Rh5Co (Cmmm, #65) by DFT (r2SCAN) (remark: another spin order may be lower) → magnetic moment 3.79 μB/formula unit
Co2PtNi9 (P-3m1, #164) by hybrid DFT (HSE06) (remark: another spin order may be lower) → total magnetic moment 12.73 μB/formula unit
MnRu2Sn (P4/mmm, #123) by DFT-LDA (remark: other calculations of this phase find no net moment) → total spin moment per formula unit 3.11 μB
HfMn2Sb2 (I4/mmm, #139) by DFT (PBEsol) (remark: another spin order may be lower) → M_tot per f.u. 5.82 Bohr magnetons
FeCoNi2 (P4/mmm) by WC → net magnetic moment 5.60 μB/formula unit
Cu3V2O8 (P21/c) by r2SCAN+U → magnetic moment 0.00 μB per formula unit
orthorhombic dicobalt carbide (Pnnm, #58) by DFT (PBE) → total magnetic moment 2.00 μB/formula unit
LaPSe2S2 (Pnnm, #58) by r2SCAN+rVV10 → magnetic moment per formula unit 0.00 μB
BaCu2Au3 (P6/mmm, #191) by DFT (r2SCAN) → total magnetic moment 0.00 μB/formula unit
Fe6CdSi (R-3m, #166) by DFT (PBEsol) (remark: another spin order may be lower) → net magnetic moment 11.95 μB per formula unit
LuBi17In6O36 (P1) by r2SCANh → magnetic moment per formula unit 0.00 μB
SrCu3O4 (Cmmm, #65) by DFT (r2SCAN) (remark: doubtful; other calculations of this phase find no net moment) → total spin moment per formula unit 1.00 μB
MoGe (Pnma) by DFT (r2SCAN) → magnetic moment 0.00 μB/formula unit
LiScFe2O4 (P4/mmm, #123) by DFT (PBE) (remark: another spin order may be lower) → net magnetic moment 5.62 μB/formula unit
B15AsSe16 (Cm, #8) by r2SCAN+D4 → magnetic moment 0.00 μB per formula unit
SrCaMgSi2O7 (P21, #4) by DFT (r2SCAN) → total spin moment 0.00 μB/formula unit
Ca3LaAu4 (Im-3m, #229) by DFT (r2SCAN) → total magnetic moment per formula unit 0.00 μB
CoNiPt2 (P4/mmm, #123) by rMS-RPBEl → net magnetic moment 3.59 μB per formula unit
CoAl2TeO8 (Cmmm) by r2SCAN+U → net moment 0.00 μB/formula unit
CoPtBe2 (Fm-3m, #225) by DFT (r2SCAN) → net magnetic moment 0.00 μB/formula unit
cobalt pyroarsenate (Co2As2O7) (P-1, #2) by r2SCAN+U → magnetic moment 0.00 μB/formula unit
Co5Si3 (P63/mcm, #193) by DFT (r2SCAN) → total magnetic moment 4.7 μB per formula unit
chalcopyrite silver aluminum sulfide by DFT (r2SCAN) → total magnetic moment 0.00 μB per formula unit
CuICl (P-1, #2) by r2SCAN+rVV10 → M_tot per f.u. 0.00 Bohr magnetons